{"compound": "CoNiRh4Ga2", "space_group": "P4/mmm", "method": "DFT-r2SCAN", "theoretical density [g/cc]": 10.6}
{"compound": "Au4Bi2S", "space_group": "Cmmm", "method": "r²SCAN+rVV10", "theoretical density [g/cc]": 13.49, "E_compound − E_competing phases [meV per atom]": 32, "E_coh [eV per atom]": 3.42, "density of states at the Fermi energy [per eV per atom]": 0.30}
{"compound": "a-SiO2-Al2O3-K2O-ZrO2 (12 mol% Al2O3, 7.8 mol% K2O and 6 mol% ZrO2, balance SiO2)", "method": "r²SCAN+rVV10", "remark": "a learned potential made the glass", "density (d) [g/cc]": 2.421, "Young's modulus (Y) [GPa]": 61.411, "average cation CN": 4.565, "bond length (mean) [Å]": 1.979, "formation energy per atom [eV per atom]": -3.011}
{"compound": "HfTa4Re5", "space_group": "P4/mmm", "method": "DFT-r2SCAN", "theoretical density [g/cc]": 18.55, "E_compound − E_competing phases [meV per atom]": 3, "E_coh [eV per atom]": 8.08, "density of states at the Fermi energy [per eV per atom]": 0.52}
{"compound": "Cu2ZnSiSe2S2", "space_group": "C2", "method": "r²SCAN+rVV10", "theoretical density [g/cc]": 4.79, "E_compound − E_competing phases [meV per atom]": 10, "E_coh [eV per atom]": 3.86}
{"compound": "Cu2Al2TeSe3", "space_group": "C2", "method": "DFT-r2SCAN", "theoretical density [g/cc]": 4.94, "E_compound − E_competing phases [meV per atom]": 16, "E_coh [eV per atom]": 3.76}
{"compound": "TaRhAgCu", "space_group": "F-43m", "method": "DFT-r2SCAN", "theoretical density [g/cc]": 12.53, "⟨dNN⟩ [Å]": 2.696, "lattice parameter a [Å]": 6.226, "⟨d⟩ from the Ag site to its 8 NNs [Å]": 2.696}
{"compound": "LaThPd2As2O2", "space_group": "P4mm", "method": "DFT-r2SCAN", "theoretical density [g/cc]": 8.85, "E_compound − E_competing phases [meV per atom]": 97, "E_coh [eV per atom]": 5.79, "density of states at the Fermi energy [per eV per atom]": 0.59}